Computed values

With r²SCAN+rVV10, we obtain for tetragonal Ce2PdCuSb4 (space group P-4m2, no. 115) an energy above the ground-state hull of 0.0 meV/atom, a crystal binding energy relative to isolated atoms of 4.41 eV atom⁻¹, an electronic DOS g(EF) of 0.68 per eV per atom, a Sommerfeld parameter γ from the bare DOS at EF of 12.72 mJ/(mol K²), a density of 8.11 g/cm³ and an energy of formation including the spin-orbit interaction of -0.856 eV atom⁻¹.